{"compound": "LaFeSn2", "space_group": "Cmcm", "method": "PBEsol", "remark": "another spin order may be lower", "magnetic moment [μB/formula unit]": 1.48}
{"compound": "PbLaY₃Ge₃O₁₃", "space_group": "P6₃", "method": "r2SCAN", "magnetic moment [μB/formula unit]": 0.00}
{"compound": "MgTiRuSn", "space_group": "F4̄3m", "method": "r2SCAN", "magnetic moment [μB/formula unit]": 0.00}
{"compound": "Co₂In₃AgCu₄", "space_group": "Amm2", "method": "r2SCAN", "remark": "another spin order may be lower", "magnetic moment [μB/formula unit]": 3.63}
{"compound": "CuNbO₃(CO₂)", "space_group": "P1", "method": "r2SCAN+rVV10", "magnetic moment [μB/formula unit]": 0.00}
{"compound": "CsAgBr₃", "space_group": "I4/mmm", "method": "r2SCAN+rVV10", "magnetic moment [μB/formula unit]": 0.00}
{"compound": "BaCoN₃", "space_group": "Cmcm", "method": "r2SCAN", "magnetic moment [μB/formula unit]": 0.00}
{"compound": "CrTlF₆", "space_group": "R3̄", "method": "PBEsol+SOC", "remark": "another spin order may be lower", "magnetic moment [μB/formula unit]": 1.00}
{"compound": "VCo₂Pt", "space_group": "R3̄m", "method": "r2SCAN", "magnetic moment [μB/formula unit]": 1.13}
{"compound": "UPd2Si2", "space_group": "I4/mmm", "method": "PBE", "magnetic moment [μB/formula unit]": 0.00}
{"compound": "thortveitite-type Mn₂P₂O₇", "space_group": "C2/m", "method": "WC", "remark": "not the ground state", "magnetic moment [μB/formula unit]": 10.00}
{"compound": "Co₁₀CuNi", "space_group": "Cm", "method": "MS-B86bl", "remark": "another spin order may be lower", "magnetic moment [μB/formula unit]": 17.73}
{"compound": "RbIr₂F₁₁", "space_group": "Ibam", "method": "r2SCAN", "magnetic moment [μB/formula unit]": 0.00}
{"compound": "MgPdInSb3", "space_group": "P21", "method": "r2SCAN+rVV10", "magnetic moment [μB/formula unit]": 0.00}
{"compound": "Ag₃As₂", "space_group": "Pbcm", "method": "r2SCAN+rVV10", "magnetic moment [μB/formula unit]": 0.00}
{"compound": "Al(CO3)F", "space_group": "P-6", "method": "r2SCAN+rVV10", "magnetic moment [μB/formula unit]": 0.00}